Computed values

[r2SCAN+rVV10] CeCl9Cu2K3 in C2/m: occupied Cu 3d band center relative to the Fermi level = -1.61 eV, chlorine 3p occupation number per atom = 5.6, occupied Cl 3p band center relative to the Fermi level = -3.60 eV
[r2SCAN] LaPt2Rh in R-3m: CIELAB lightness = 82, CIE 1976 a* coordinate = 1, colour coordinate b* = 3, C* = 3
[r2SCAN+rVV10] NO2(0 0 1) surface in P-1: surface energy σ = 0.26 J/m^2
[the bands' velocities (r2SCAN, with PBEsol's spin-orbit correction)] HfIrAl5 in P4/mmm: Drude plasma frequency from r2SCAN, SOC-corrected where applicable = 5.21 eV